DFT results

PET-OMat-S (machine-learned potential) gives the Ta-Co compound TaCo2 (C2/m, no. 12) a B0 of 222 GPa.

DFT (PBEsol) predicts that the Mg-Ni-Cu compound Mg4NiCu (P4/mcc, no. 124) has a B0 of 62 GPa.

DFT (r2SCAN) predicts that Sc2NiSi (Amm2) has a B0 of 99 GPa.

r2SCAN+rVV10 gives strontium bismuth aluminum selenide (Sr2BiAlSe5) (Cmc21, no. 36) a B0 of 45 GPa.

DFT (r2SCAN) predicts that the Ba-Rh-Ga compound BaRhGa2 (Cmcm, no. 63) has a B0 of 61 GPa.

DFT (r2SCAN) predicts that Sc3HfCo8 (R3m) has a B0 of 143 GPa.

DFT (r2SCAN) predicts that Sc2Be3SiC4 (P-3m1, no. 164) has a B0 of 200 GPa.

DFT (r2SCAN) predicts that the Ti-V-Fe-Ru compound TiVFe2Ru4 (P4/mmm, no. 123) has a B0 of 239 GPa.

PET-OMat-S (machine-learned potential) predicts that the Rb-Na-Pb-Bi compound RbNaPb2Bi2 (P3m1, no. 156) has a B0 of 16 GPa.

r2SCAN+U predicts that iron gold indium oxide (FeAu2InO6) (C2/c, no. 15) has a B0 of 171 GPa.

DFT (PBEsol) predicts that sulfur (Pm-3m, no. 221) has a B0 of 98 GPa. When S (orthorhombic, Fddd) is measured, the bulk modulus is 7.61 GPa.

DFT (r2SCAN) predicts that lanthanum manganese zinc germanide (La2Mn3ZnGe4) (P-4m2, no. 115) has a B0 of 80 GPa.

HISS predicts that the Ta-Pt compound TaPt (P4/mmm, no. 123) has a B0 of 282 GPa.

r2SCAN+rVV10 gives Cu2AlGeTe4 (I-42m, no. 121) a B0 of 53 GPa.

DFT (r2SCAN) predicts that RhSb (Pnma) has a B0 of 147 GPa.

DFT (r2SCAN) predicts that palladium gold fluoride (Pd2AuF8) (C2/m, no. 12) has a B0 of 42 GPa.

DFT (r2SCAN) predicts that Y2HfN3 (Immm) has a B0 of 203 GPa.

PET-OMAD-S (machine-learned potential) predicts that Cd7STe6 (R3m, no. 160) has a B0 of 41 GPa.

DFT (r2SCAN) gives AlB2-type VB2 (P6/mmm) a B0 of 297 GPa. In the lab, it shows a bulk modulus of 322 GPa.

PET-MAD-S 1.6 (machine-learned potential) gives Ga4SnSb2Te (Fmm2, no. 42) (Fmm2 order) a B0 of 43 GPa.

r2SCAN+rVV10 predicts that nickel palladium selenide (NiPd2Se6) (C2/m, no. 12) has a B0 of 43 GPa.

DFT (r2SCAN) gives hafnium gold tin nitride (Hf4AuSnN2) (P-6m2, no. 187) a B0 of 176 GPa.

hybrid DFT (HSE06) gives the Ba-Cd-Al compound BaCdAl (I4/mmm, no. 139) a B0 of 17 GPa.

DFT (r2SCAN) predicts that the Ba-Sc-In compound Ba3ScIn4 (P4/mmm, no. 123) has a B0 of 32 GPa.